Cu2I4BrCl in Pm was studied in SevenNet-l3i5 (machine-learned potential), where its volume of the conventional unit cell equals 268.1 Å³ and its number of atoms in the cell equals 8.
Within r2SCAN+rVV10, KGeI3 in #33 is found to have a volume of the conventional unit cell (20 atoms) of 774.4 Å³ and a volume per atom of 38.72 Å³.
Within r2SCAN+rVV10, BaSb2O(BO3)2 in P63/m is found to have a unit cell volume of 987.1 Å³ and a number of atoms in the cell of 72.
Within HSE06+D3(BJ), Nb2O2IBr3 in #1 is found to have a unit-cell volume of 183.2 Å³ and a number of formula units Z of 1.
Within r2SCAN+rVV10, NaHf3S6 in #164 is found to have a unit cell volume (Z = 1) of 210.8 Å³.
Zr4OsCu in #97 was studied in r²SCAN, where its volume of the conventional unit cell (12 atoms) equals 235.3 Å³.
NaCl-type BaTe was studied in rSCAN, where its conventional cell volume equals 356.0 Å³ and its number of formula units Z equals 4.
Within AM05, RuPt in #166 is found to have a cell volume (hexagonal axes, 6 atoms) of 84.48 Å³ and a volume per atom of 14.08 Å³.
Hf2WN in #71 was studied in SevenNet-l3i5 (machine-learned potential), where its unit-cell volume equals 126.6 Å³, its number of formula units Z equals 2 and its volume per atom equals 15.82 Å³.
Within r2SCAN+U, CrNbO4 in #12 is found to have a volume of the conventional unit cell (48 atoms) of 593.8 Å³ and a volume per atom of 12.37 Å³.
Hf2TiN2O3 in #38 was studied in PBEsol, where its unit cell volume equals 418.7 Å³ and its number of formula units Z equals 4.
Within PBE, Mg4Sn3SiP8 in #156 is found to have a cell volume of 394.5 Å³ and a number of formula units Z of 1.
Within r2SCAN+U, Cu32Cd15ZnO64 in #82 is found to have a cell volume of 2374 Å³ and a number of formula units Z of 2.
HfZrMo2N4 in #10 was studied in PBEsol, where its unit cell volume equals 86.20 Å³ and its number of formula units Z equals 1.
Pt5Cu3 in #65 was studied in MACE-MPA-0 (machine-learned potential), where its cell volume V equals 229.1 Å³, its number of atoms in the cell equals 16 and its volume per atom equals 14.32 Å³.
GaAl2Sb3 in #31 was studied in r2SCAN+rVV10, where its unit cell volume (12 atoms) equals 347.4 Å³ and its volume per atom equals 28.95 Å³.
MgGeO2 in R-3m was studied in SevenNet-l3i5 (machine-learned potential), where its unit cell volume (hexagonal axes) equals 138.2 Å³, its number of formula units Z equals 3 and its volume per atom equals 11.52 Å³.
Within r²SCAN, LaNi2In2 in #12 is found to have a volume of the unit cell of 205.5 Å³ and a number of atoms in the cell of 10.
Within r²SCAN, Li4NiCuN2 in #164 is found to have a unit cell volume (Z = 1) of 85.28 Å³.
Within r²SCAN, SrO2 in #139 is found to have a unit-cell volume of 83.52 Å³ and a number of atoms in the cell of 6.
ThCr2Si2-type BaPd2As2 was studied in r²SCAN, where its volume of the unit cell equals 212.8 Å³ and its number of formula units Z equals 2.
CaLa3Fe4O12 in #6 was studied in r2SCAN+U, where its unit cell volume (Z = 1) equals 237.4 Å³.
Within PBEsol, Ni2AuSn in #216 is found to have a cell volume V (Z = 4) of 233.5 Å³.
CuAu-ordered In0.5Ga0.5Sb was studied in PET-OMAD-S (machine-learned potential), where its conventional cell volume equals 126.0 Å³ and its number of atoms in the cell equals 4.